Formula; Space group; Theory; Remark; Result
Hf3SnO8; P-1, triclinic; r²SCAN; -; magnetic moment 0.00 μB per formula unit
EuF3; Pnma; r2SCAN+D4; -; magnetic moment 6.0 μB per formula unit
Li3LuF6; C2/m, monoclinic; r2SCAN+rVV10; -; total spin moment 0.00 μB per formula unit
Sr2CoAsO6; I4/m; r²SCAN; not the ground state; magnetic moment 4.0 μB/formula unit
BaSr6Ta4V2O21; C2; r²SCAN; -; total magnetic moment 0.00 μB per formula unit
Tl2NpF6; P42/mnm, tetragonal; r2SCAN+U; -; total magnetic moment 3.00 μB/formula unit
LuMnPt; P-62m; r²SCAN; -; magnetic moment 0.00 μB/formula unit
Mn3GaN; Pm-3m; SCAN; -; net moment per formula unit 9.35 μB